Computed values

1. Ca2Pd3Si [R-3m]: AM05 (remark: doubtful: it includes the strain energy of another functional's geometry) formation enthalpy -0.80 eV/atom
2. Ba-In-Sn compound BaIn6Sn [P4/mmm]: r2SCAN meta-GGA formation enthalpy -0.30 eV/atom
3. PdCuBiO [P4/nmm]: r2SCAN meta-GGA formation enthalpy -0.31 eV/atom
4. half-Heusler VCoGe: PET-OMat-S (machine-learned potential) formation enthalpy -0.38 eV/atom
5. pyrite-type ruthenium diselenide: PET-OMAD-S (machine-learned potential) formation enthalpy -0.49 eV/atom; vs measured: formation enthalpy -175.3 kJ/mol (298 K)
6. Mg-Cu-Al compound Mg3Cu4Al [I4/mmm]: r2SCAN meta-GGA formation enthalpy -0.13 eV/atom
7. Zr5Ge2.25Ga0.75 [P63/mcm], random substitutional alloy: r2SCAN meta-GGA formation enthalpy -0.81 eV/atom
8. Dy-Cd compound Dy2Cd7 [P-3m1]: r2SCAN meta-GGA formation enthalpy -0.25 eV/atom
9. La2Cu3Si [P63/mmc]: r2SCAN+rVV10 formation enthalpy -0.34 eV/atom
10. Hf2Ta2Ir [I4/mmm]: r2SCAN meta-GGA formation enthalpy -0.41 eV/atom
11. ThAs2 (thorium diarsenide) [Pnma]: r2SCAN meta-GGA formation enthalpy -1.22 eV/atom
12. Sb3Se3O [P63/m]: MS2 (remark: doubtful: it includes the strain energy of another functional's geometry) formation enthalpy -0.40 eV/atom
13. Hf-Pd-Sn compound HfPd8Sn2 [C2/m]: r2SCAN meta-GGA formation enthalpy -0.58 eV/atom
14. ordered Hg0.2Zn0.8S0.8Se0.2 [R3m]: PET-OMAD-S (machine-learned potential) formation enthalpy -0.65 eV/atom
15. Ti-Ru-Co-Ga compound TiRuCoGa [F-43m]: r2SCAN meta-GGA formation enthalpy -0.61 eV/atom
16. Cu2ZnSnS2Se2 [Fmm2]: DFT (PBEsol) formation enthalpy -0.42 eV/atom